At the r²SCAN+rVV10 level, Li4CuAt5 (R3m) shows a field gradient Vzz (Cu) of -0.52 ×10²¹ V/m², a field gradient's asymmetry (Cu) of 0.00, a quadrupole coupling size (Cu) of 2.76 MHz and a highest NQR line (Cu) of 1.38 MHz.